monoclinic CsErP2O7 [P21/c] / r2SCAN meta-GGA / isochoric heat capacity (50 K) 52 J/(mol K) / isochoric heat capacity (100 K) 96 J/(mol K) / isochoric heat capacity (200 K) 152 J/(mol K) / isochoric heat capacity (298 K) 186 J/(mol K) / isochoric heat capacity (600 K) 239 J/(mol K) / isochoric heat capacity (1000 K) 260 J/(mol K)
orthorhombic WRu3 [Pmmn] / r2SCAN meta-GGA / isochoric heat capacity (50 K) 22.4 J/(mol K) / isochoric heat capacity (100 K) 61.6 J/(mol K) / isochoric heat capacity (200 K) 87.6 J/(mol K) / isochoric heat capacity (298 K) 94.0 J/(mol K) / isochoric heat capacity (600 K) 98.4 J/(mol K) / isochoric heat capacity (1000 K) 99.2 J/(mol K)
Er2CdS4 [Fd-3m] / r2SCAN meta-GGA / isochoric heat capacity (50 K) 51.1 J/(mol K) / isochoric heat capacity (100 K) 103.6 J/(mol K) / isochoric heat capacity (200 K) 148.4 J/(mol K) / isochoric heat capacity (298 K) 161.7 J/(mol K) / isochoric heat capacity (600 K) 171.5 J/(mol K) / isochoric heat capacity (1000 K) 173.6 J/(mol K)
orthorhombic LaMg2TaN4 [Pmn21] / r2SCAN meta-GGA / isochoric heat capacity (50 K) 24.8 J/(mol K) / isochoric heat capacity (100 K) 60.8 J/(mol K) / isochoric heat capacity (200 K) 118.4 J/(mol K) / isochoric heat capacity (298 K) 150.4 J/(mol K) / isochoric heat capacity (600 K) 184.0 J/(mol K) / isochoric heat capacity (1000 K) 193.6 J/(mol K)